We ran r2SCAN on Ga<sub>4</sub>Zn<sub>4</sub>Y<sub>3</sub> (Immm) and found that its g(E<sub>F</sub>) is 0.44 per eV per atom.

When RbKFe2I8 (C2/m) is calculated with r2SCAN+U+rVV10, the energy separation to the next valence band of the same spin is 0.00 eV.

When Ni<sub>2</sub>Y<sub>3</sub>Ge<sub>4</sub> (C2/m) is calculated with r2SCAN, the C<sub>46</sub> is 3.6 GPa.

We ran r2SCAN+U on MnAg<sub>2</sub>F<sub>5</sub> (C2/c) and found that its net magnetization is 0.00 μB per atom.

We ran r2SCAN+U on Fe3(PO4)2(OH)2 (P21/c) and found that its largest sphere-integrated spin magnetisation is 3.98 μB, its mean spin-splitting energy over the uppermost 1 eV of the occupied bands is 0.005 eV, its mean spin-splitting energy over the first 1 eV of the unoccupied bands is 0.018 eV and its E(best non-AM order) − E(best AM order) is 3.1 meV per magnetic atom.

We ran r2SCAN on AgPdLu<sub>2</sub> (P4/mmm) and found that its density of electronic states g(E) within roughly 0.2 eV on either side of the Fermi level is 0.611 states/eV per atom, its polycrystalline shear modulus in the Voigt-Reuss-Hill approximation is 35.83 GPa, its Hill-averaged Young's modulus is 95.19 GPa, its elastic stiffness c11 is 143.6 GPa, its elastic stiffness c12 is 66.40 GPa and its elastic stiffness c13 is 73.07 GPa.

We ran r2SCAN+rVV10 on C<sub>3</sub>H<sub>8</sub>S<sub>2</sub> (P2<sub>1</sub>/c) and found that its avg. Bader vol. (C) is 10.2 Å^3, its avg. Bader vol. (H) is 6.1 Å^3 and its avg. Bader vol. (S) is 25.6 Å^3.

We ran MGGAC on Ni<sub>2</sub>CoV<sub>2</sub>Si<sub>4</sub> (P3m1) and found that its net magnetization is 0.17 μB per atom.

We ran r2SCAN on Pd<sub>2</sub>IrFe<sub>3</sub> (Cmmm) and found that its atomic volume is 13.6 A^3/atom.

When Ni<sub>2</sub>Ba<sub>3</sub>KSb<sub>2</sub>O<sub>12</sub> (R3m) is calculated with r2SCAN, the abs(P(E<sub>F</sub>)) is 0.00 %.

We ran r2SCAN+rVV10 on CaCl<sub>2</sub>F<sub>2</sub> (C2/m) and found that its formation enthalpy is -2.54 eV/atom.

We ran r2SCAN on Ta<sub>2</sub>Ba<sub>2</sub>TeO<sub>10</sub> (Pbca) (at 300 K) and found that its lattice thermal conductivity κ<sub>L</sub> is 2.3 W m-1 K-1, its isotopically pure lattice thermal conductivity is 2.4 W m-1 K-1, its κ<sub>lat</sub> (grain size 100 nm) is 1.7 W m-1 K-1, its phonon thermal diffusivity is 1.1 mm²/s, its volumetric heat capacity at constant volume is 2.10 MJ/(m³ K) and its heat-capacity-weighted anharmonic linewidth (% of frequency) is 1.8.